Task: estimate the r²SCAN result for Hf$_2$Pt [I4/mmm].
Answer: calculated density 15.89 g/cc, cohesive energy (E$_{coh}$) 6.94 eV per atom and density of states at the Fermi level 0.465 per eV per atom

Q: What does r2SCAN+rVV10 give for sulvanite Cu$_3$VS$_4$ [P-43m]?
A: The calculated density is 4.04 g/cc, the energy above the lowest-energy combination of other phases is -98 meV per atom and the cohesive energy (E$_{coh}$) is 4.40 eV per atom.
Measurements on it find a density of 4 g/cm³ (sulvanite, specific gravity, natural mineral).

Q: What does r²SCAN give for KCuTiS$_3$ [C2/m]?
A: The calculated density is 3.16 g/cc and the cohesive energy (E$_{coh}$) is 4.25 eV per atom.

Q: What does PBE+D3(BJ) give for PbSnBi2 [R3m]?
A: The calculated density is 7.202 g/cc, the average nearest-neighbor distance ⟨d$_{NN}$⟩ is 2.958 Å, the a-axis length is 4.569 Å, the c-axis length is 28.46 Å and the average distance from the Bi site to its first coordination shell is 2.991 Å.

Q: What does r²SCAN give for NaSr$_2$Pd$_3$Zn$_2$ [Cmcm]?
A: The calculated density is 6.00 g/cc, the cohesive energy (E$_{coh}$) is 2.95 eV per atom and the density of states at the Fermi level is 0.34 per eV per atom.

Task: estimate the r²SCAN result for CsRhF$_4$ [C2/c].
Answer: calculated density 5.28 g/cc and cohesive energy (E$_{coh}$) 3.87 eV per atom

Q: What does GGA-PBE give for SrGaGeH [P3m1]?
A: The calculated density is 4.88 g/cc, the energy above the lowest-energy combination of other phases is -36 meV per atom and the cohesive energy (E$_{coh}$) is 3.04 eV per atom.

Task: estimate the r²SCAN result for LuScMg3Cd3 [Pmm2].
Answer: calculated density 6.01 g/cc, energy above the lowest-energy combination of other phases 6 meV per atom, cohesive energy (E$_{coh}$) 2.31 eV per atom and density of states at the Fermi level 0.34 per eV per atom